DFT results

r²SCAN+rVV10 predicts that SnPbCa2Te4 (No. 123) has an atomic volume of 32.6 Å3/atom.
r²SCAN+rVV10 gives HfBi4 (P4/mcc) an optical dielectric constant (real part, 633 nm) of -4.3 and an imaginary part of the dielectric function at 633 nm of 26.